Crystal & Symmetry & Theory & Result \\
\hline
TaNbSi & Fmmm & r²SCAN+SOC & unit cell volume 387.6 Å³; number of formula units Z 8; volume per atom 16.15 Å³ \\
ordered AlIn0.5Ga0.5O3 & No. 146 & SevenNet-l3i5 (machine-learned potential) & unit cell volume (hexagonal axes, 30 atoms) 303.0 Å³ \\
Ni3Pt5Si4 & No. 5 & DFT (LDA) & unit cell volume 333.7 Å³; number of atoms in the cell 24 \\
LiFeO2 & No. 62 & r²SCAN+U & unit cell volume (Z = 4) 142.4 Å³ \\